Computed values

Q: What does r²SCAN give for InPt2Sr6 in Immm, No. 71?
A: The net magnetic moment per f.u. is 0.94 Bohr magnetons.

Task: estimate the LDA result for CrPbS2 in R-3m, No. 166 (remark: another spin order may be lower).
Answer: net magnetic moment per f.u. 2.80 Bohr magnetons

Task: estimate the r²SCAN result for B4Co4Y in P42/nmc, No. 137 (remark: the magnetic order is undecided).
Answer: net magnetic moment per f.u. 0.00 Bohr magnetons

Q: What does GGA-PBE give for F4FeK in Cmcm, No. 63?
A: The net magnetic moment per f.u. is 0.00 Bohr magnetons.

Q: What does r²SCAN give for InNi2Tb in Pmma, No. 51 (remark: 4f moments left out)?
A: The net magnetic moment per f.u. is 0.00 Bohr magnetons.

Q: What does r²SCAN give for AlN2Y3 in P63/mmc, No. 194?
A: The net magnetic moment per f.u. is 0.00 Bohr magnetons.

Task: estimate the GGA-PBEsol result for rock-salt MnO (remark: not the ground state).
Answer: net magnetic moment per f.u. 4.51 Bohr magnetons

Task: estimate the MN15-L result for Sn3Ti4V in I4/mmm, No. 139.
Answer: net magnetic moment per f.u. 0.07 Bohr magnetons

Task: estimate the r²SCAN result for Ac2CoN2 in I4/mmm, No. 139.
Answer: net magnetic moment per f.u. 0.00 Bohr magnetons

Task: estimate the HSE result for Ba2CaO6W in I4/m, No. 87.
Answer: net magnetic moment per f.u. 0.00 Bohr magnetons

Q: What does r2SCAN+rVV10 give for NaOH·3H2O in Cm, No. 8?
A: The net magnetic moment per f.u. is 0.00 Bohr magnetons.

Task: estimate the r²SCAN result for CSc5Se2 in Pbam, No. 55.
Answer: net magnetic moment per f.u. 0.00 Bohr magnetons

Q: What does r²SCAN give for Cu3Ga in Pmmn?
A: The net magnetic moment per f.u. is 0.00 Bohr magnetons.

Task: estimate the r2SCAN+U result for Rb7Fe2F11 in C2/c.
Answer: net magnetic moment per f.u. 0.00 Bohr magnetons

Task: estimate the r²SCAN result for Cu7O12Sr in Im-3, No. 204.
Answer: net magnetic moment per f.u. 0.00 Bohr magnetons

Task: estimate the r²SCAN result for Re3OsIrAl5 in P4mm.
Answer: net magnetic moment per f.u. 0.00 Bohr magnetons

Task: estimate the r2SCAN+rVV10 result for BeCd3S4 in Pmn21, No. 31.
Answer: net magnetic moment per f.u. 0.00 Bohr magnetons

Q: What does r²SCAN give for Hf3Ni3Sb4 in I-43d, No. 220?
A: The net magnetic moment per f.u. is 0.00 Bohr magnetons.

Q: What does r²SCAN give for BaFMgSb in P4/nmm, No. 129?
A: The net magnetic moment per f.u. is 0.00 Bohr magnetons.

Task: estimate the r²SCAN result for Ba8HfTi7O24 in I4mm.
Answer: net magnetic moment per f.u. 0.00 Bohr magnetons

Task: estimate the r²SCAN result for Heusler Co2MnSi.
Answer: net magnetic moment per f.u. 5.0 Bohr magnetons

Task: estimate the r²SCAN result for NbCoRuBe in F-43m.
Answer: net magnetic moment per f.u. 0.00 Bohr magnetons

Task: estimate the r2SCAN+U+rVV10 result for Ni4O3(OH)2 in P-3m1.
Answer: net magnetic moment per f.u. 0.00 Bohr magnetons

Q: What does r²SCAN give for ZrTi4N2 in R-3m (remark: the magnetic order is undecided)?
A: The net magnetic moment per f.u. is 0.00 Bohr magnetons.

Task: estimate the r2SCAN+rVV10 result for Cs2GeIOS3Sb in P21, No. 4.
Answer: net magnetic moment per f.u. 0.00 Bohr magnetons

Q: What does r2SCAN+rVV10 give for Cl12Rb4SbTl in P4/mmm, No. 123?
A: The net magnetic moment per f.u. is 0.00 Bohr magnetons.

Q: What does r²SCAN give for Cu3O4V in I-42m, No. 121?
A: The net magnetic moment per f.u. is 0.00 Bohr magnetons.

Task: estimate the r²SCAN result for CNRe2W in R3m, No. 160.
Answer: net magnetic moment per f.u. 0.00 Bohr magnetons

Task: estimate the GGA-PBEsol result for CoCuFeNi in Pmm2, No. 25 (remark: another spin order may be lower).
Answer: net magnetic moment per f.u. 4.72 Bohr magnetons

Q: What does MS2 give for filled skutterudite Fe4LaSb12?
A: The net magnetic moment per f.u. is 1.00 Bohr magnetons.

Q: What does r2SCAN+rVV10 give for AuCs2CuI6 in I4/mmm, No. 139?
A: The net magnetic moment per f.u. is 0.00 Bohr magnetons.

Task: estimate the r²SCAN result for Ir12NiRu3 in P4/mmm, No. 123.
Answer: net magnetic moment per f.u. 0.00 Bohr magnetons